Simulation summary

* bismuth titanium fluoride Bi8TiF6 (P21/m, #11), gap: HSE06, wavelength: 193, thickness: 500: DFT-r2SCAN theoretical E_P at the smallest direct gap 0.03 eV
* titanium niobium vanadium oxide TiNb6V4O14 (C2/c, #15), gap: HSE06, wavelength: 589, thickness: 500: r2SCAN+U theoretical E_P at the smallest direct gap 0.75 eV
* KCuZnTe2 (I-4m2): r2SCAN+rVV10 theoretical E_P at the smallest direct gap 0.88 eV